Simulation summary

DFT (PBE) run on Cu2MoRu in P4/mmm, #123, lattice fixed to that of Ti2MoRu finished: theoretical band gap = 0.0 eV
r²SCAN+D4 run on YMoBr6 in P321, #150 finished: formation energy = -1.4 eV/atom